According to r2SCAN, cubic Pt3Al has a cell volume V (4 atoms) of 58.90 Å³ and a volume per atom of 14.73 Å³.
At the PBE+D3(BJ) level, ZnSnN2 (space group P-6m2) shows a cell volume V (Z = 1) of 59.41 Å³.
At the r2SCAN level, RhPd (space group P-6m2) (remark: doubtful: a missing or small moment may come from starting with too little spin, or none) shows a cell volume V of 28.70 Å³ and a number of formula units Z of 1.
At the r2SCAN level, Ga5Al3As8 (space group Amm2) shows a cell volume V of 730.1 Å³ and a number of formula units Z of 2.
At the r2SCAN level, LaMnSb (space group P4/nmm) shows a cell volume V of 155.7 Å³ and a number of formula units Z of 2.
According to LDA, diamond cubic Si (space group Fd-3m) has a cell volume V of 158.6 Å³ and a number of atoms in the cell of 8.
According to r2SCAN+rVV10, BP (space group P6_3/mmc) has a cell volume V of 64.57 Å³ and a number of formula units Z of 2.
According to MACE-MPA-0 (machine-learned potential), TiTaNi2Al3Si (space group Pmm2) has a cell volume V of 112.8 Å³ and a number of formula units Z of 1.
According to PET-MAD-S 1.6 (machine-learned potential), Ta4N3 (space group I4/mmm) has a cell volume V (14 atoms) of 165.6 Å³ and a volume per atom of 11.83 Å³.
According to r2SCAN+rVV10, Sr3Pd3Bi4 (space group I-43d) has a cell volume V (40 atoms) of 1094 Å³.
According to r2SCAN, Sr4Pd5ZnP6 (space group Immm) has a cell volume V of 613.8 Å³ and a number of atoms in the cell of 32.
According to r2SCAN, Ti2VMn2C2 (space group I4/mmm) has a cell volume V of 165.9 Å³ and a number of atoms in the cell of 14.
At the r2SCAN+rVV10 level, C5H4ClGeNOS (space group P2_1/c) shows a cell volume V (56 atoms) of 740.9 Å³.
According to r2SCAN+rVV10, Al2Si3C4O (space group P2_1) has a cell volume V of 213.2 Å³ and a number of formula units Z of 2.
At the PET-OMAD-S (machine-learned potential) level, Ta6ZnAu (space group P4/mmm) shows a cell volume V (Z = 2) of 272.9 Å³.
At the PBEsol level, Al3InN4 (space group Pm-3m) shows a cell volume V of 76.89 Å³ and a number of formula units Z of 1.
At the r2SCAN level, Cd4HgSTe4 (space group R3m) shows a cell volume V (hexagonal axes) of 996.4 Å³, a number of atoms in the cell of 30 and a volume per atom of 33.21 Å³.
According to MACE-MPA-0 (machine-learned potential), Pb2FeNbO6 (space group P4/mmm) has a cell volume V of 133.7 Å³ and a number of formula units Z of 1.
According to PBEsol, Mg2HfZr3N6 (space group C2/m) has a cell volume V of 272.2 Å³, a number of atoms in the cell of 24 and a volume per atom of 11.34 Å³.
According to PBEsol, simple cubic Sb has a cell volume V (1 atom) of 28.73 Å³ and a volume per atom of 28.73 Å³.
According to r2SCAN, Ta5Ni (space group Cmmm) has a cell volume V of 202.1 Å³ and a number of formula units Z of 2.
According to HISS, ScCu4Zn (space group F-43m) has a cell volume V of 334.5 Å³ and a number of atoms in the cell of 24.
At the PBEsol level, Mg6Cd2Zn4Te3Se9 (space group Pm) shows a cell volume V of 642.6 Å³ and a number of atoms in the cell of 24.
At the MS-PBEl level, Be2Mg2STe3 (space group Pmm2) shows a cell volume V (8 atoms) of 205.0 Å³.
At the LDA level, γ-TiAl (space group P4/mmm) shows a cell volume V of 30.41 Å³ and a number of formula units Z of 1.
At the SevenNet-0 (machine-learned potential) level, V3P (space group Pm-3n) shows a cell volume V of 100.1 Å³, a number of formula units Z of 2 and a volume per atom of 12.51 Å³.
According to r2SCAN, La2(SeO3)2(SeO4) (space group C2/c) has a cell volume V of 895.2 Å³ and a number of atoms in the cell of 60.
According to PBEsol, WHf2TiO8 (space group C222) has a cell volume V of 309.1 Å³ and a number of atoms in the cell of 24.
At the PBEsol level, VNi5 (space group Cmmm) shows a cell volume V (12 atoms) of 127.5 Å³ and a volume per atom of 10.62 Å³.
At the PET-OMat-S (machine-learned potential) level, ZrRuTe (space group F-43m) shows a cell volume V of 252.2 Å³ and a number of formula units Z of 4.
At the r2SCAN level, Pb2ZrTiO6 (space group I4mm) shows a cell volume V of 271.8 Å³, a number of atoms in the cell of 20 and a volume per atom of 13.59 Å³.
At the BLYP+U level, InScCu2O2Te2 (space group P4mm) shows a cell volume V of 160.6 Å³ and a number of formula units Z of 1.